Calculated properties

- Pb2Ta3S6 [P-3m1]: vdW-DF-cx unit cell volume (Z = 1) 228.2 Å³, volume per atom 20.75 Å³
- tetradymite-type Sb2SeTe2 [R-3m]: HSE06+D3(BJ) unit cell volume (hexagonal axes) 430.3 Å³, number of atoms in the cell 15, volume per atom 28.69 Å³
- HoRh2 [Fd-3m]: vdW-DF2 unit cell volume 458.6 Å³, number of formula units Z 8, volume per atom 19.11 Å³
- NaMnRuBr6 [P312]: r2SCAN+U+rVV10 volume of the unit cell 242.7 Å³, number of formula units Z 1
- Zr2AlN [P63/mmc]: DFT-r2SCAN conventional cell volume 131.1 Å³, number of formula units Z 2
- SrGeCO [R3m]: DFT-PBE unit-cell volume (hexagonal axes) 233.2 Å³, number of atoms in the cell 12
- Li2SrAs2 [C2/m]: HSEsol cell volume V (Z = 2) 210.7 Å³
- Y2AlSi [Amm2]: MACE-MPA-0 (machine-learned potential) cell volume (Z = 2) 186.9 Å³